DFT results

Ba$_{2}$CaSr (Cmmm) | r2SCAN | E$_{form}$: 0.01 eV per atom
CdGaIO$_{6}$ (P-31c) | r2SCAN | elastic stiffness C11: 269 GPa | elastic stiffness C12: 132 GPa | elastic stiffness C13: 72.9 GPa | elastic stiffness C33: 146 GPa | elastic stiffness C44: 40.8 GPa | elastic stiffness C15: 8.2 GPa